Fe5PdNi6 [Cmmm], -3% uniaxial strain along [100] / DFT-PBEsol / maximum first-shell Ni–neighbour separation r_max 2.628 Å / strain averaged over the two transverse directions 1.238 %